Computed values

Within DFT-PBEsol, K$_4$CuAgSb$_2$ (space group No. 12) is found to have a unit cell volume (Z = 2) of 517.1 Å³ and a volume per atom of 32.32 Å³.
Within DFT-r2SCAN, YFeCoSi$_2$ (space group No. 119) is found to have a unit cell volume (10 atoms) of 146.8 Å³.
LiPb$_2$GaBr$_6$ (space group No. 146) was studied in r2SCAN+rVV10, where its unit cell volume (hexagonal axes, 30 atoms) equals 959.7 Å³ and its volume per atom equals 31.99 Å³.
GeCl2F2 (space group P21/c) was studied in r2SCAN+D4, where its unit cell volume (20 atoms) equals 485.4 Å³.
Within DFT-r2SCAN, YZr2N3 (space group I4/mmm) is found to have a unit cell volume of 153.6 Å³, a number of atoms in the cell of 12 and a volume per atom of 12.80 Å³.
Within DFT-r2SCAN, NaAgZn$_2$F$_6$ (space group No. 225) is found to have a unit cell volume of 505.2 Å³ and a number of atoms in the cell of 40.
Within r2SCAN+SOC, CaAuZn$_2$ (space group No. 63) is found to have a unit cell volume (16 atoms) of 308.4 Å³ and a volume per atom of 19.28 Å³.
Within r2SCAN+U, Tl2NpBr2Cl4 (space group C2/m) is found to have a unit cell volume (18 atoms) of 592.6 Å³.
Fe$_2$O(PO$_4$) (space group No. 15) was studied in r2SCAN+U, where its unit cell volume (Z = 4) equals 359.7 Å³.
Within MACE-MPA-0 (machine-learned potential), Li$_4$OBr$_2$ (space group No. 69) is found to have a unit cell volume of 436.3 Å³ and a number of formula units Z of 4.
LuHf3Be4Ge4 (space group Fmm2) was studied in DFT-r2SCAN, where its unit cell volume equals 724.3 Å³ and its number of formula units Z equals 4.
LaRuIrAs$_2$ (space group No. 119) was studied in HISS, where its unit cell volume equals 189.5 Å³ and its number of formula units Z equals 2.
Within DFT-r2SCAN, PtMn (space group Pm-3m) (remark: not the ground state) is found to have a unit cell volume (2 atoms) of 30.15 Å³.
KScSn$_2$O$_6$ (space group No. 38) was studied in MACE-MPA-0 (machine-learned potential), where its unit cell volume (Z = 2) equals 277.0 Å³ and its volume per atom equals 13.85 Å³.
Within DFT-PBEsol, Fe2RhCo (space group Cmmm) is found to have a unit cell volume (Z = 4) of 193.8 Å³.
W$_2$Al (space group No. 129) was studied in DFT-r2SCAN, where its unit cell volume (Z = 2) equals 92.88 Å³.
HfSnCl$_6$ (space group No. 148) was studied in r2SCAN+rVV10, where its unit cell volume (hexagonal axes) equals 641.3 Å³, its number of atoms in the cell equals 24 and its volume per atom equals 26.72 Å³.
Within optPBE-vdW, La3LuO6 (space group P3m1) is found to have a unit cell volume (Z = 1) of 158.2 Å³ and a volume per atom of 15.82 Å³.
Within HSE06+D3, MnSnSb$_2$ (space group No. 122) is found to have a unit cell volume of 509.0 Å³ and a number of atoms in the cell of 16.
rock-salt EuS was studied in HSEsol, where its unit cell volume equals 204.5 Å³ and its number of formula units Z equals 4.
CaGa$_2$S$_2$Te$_2$ (space group No. 5) was studied in PET-OMAD-S+D3(BJ) (machine-learned potential), where its unit cell volume equals 369.5 Å³, its number of atoms in the cell equals 14 and its volume per atom equals 26.39 Å³.
K$_2$AlGaSe$_4$ (space group No. 5) was studied in DFT-r2SCAN, where its unit cell volume equals 483.7 Å³ and its number of formula units Z equals 2.
PbSi5 (space group Fmm2) was studied in SevenNet-0 (machine-learned potential), where its unit cell volume (48 atoms) equals 1224 Å³.
Nb2CGe (space group R-3m) was studied in SevenNet-0 (machine-learned potential), where its unit cell volume (hexagonal axes) equals 176.1 Å³ and its number of formula units Z equals 3.
CdMnS$_2$ (space group No. 160) was studied in SevenNet-0 (machine-learned potential) (remark: not the ground state), where its unit cell volume (hexagonal axes) equals 289.2 Å³ and its number of atoms in the cell equals 12.
Within DFT-PBE, ZrTi3O8 (space group I-42m) is found to have a unit cell volume of 253.1 Å³ and a number of formula units Z of 2.
MgRhIn$_2$ (space group No. 63) was studied in DFT-r2SCAN, where its unit cell volume equals 320.6 Å³, its number of formula units Z equals 4 and its volume per atom equals 20.04 Å³.
SnTaGe2 (space group Pmc21) was studied in DFT-r2SCAN, where its unit cell volume equals 177.7 Å³ and its number of atoms in the cell equals 8.
Within r2SCANh, zinc-blende BP (space group No. 216) is found to have a unit cell volume (Z = 4) of 92.57 Å³ and a volume per atom of 11.57 Å³.
VRh3 (space group Pm-3m) was studied in PET-OMat-S (machine-learned potential), where its unit cell volume (Z = 1) equals 54.89 Å³ and its volume per atom equals 13.72 Å³.
Within r2SCAN+rVV10, Cd$_2$SbBr (space group No. 122) is found to have a unit cell volume (16 atoms) of 545.8 Å³ and a volume per atom of 34.11 Å³.
AgAcSe$_2$ (space group No. 166) was studied in r2SCAN+rVV10, where its unit cell volume (hexagonal axes, 12 atoms) equals 325.4 Å³ and its volume per atom equals 27.12 Å³.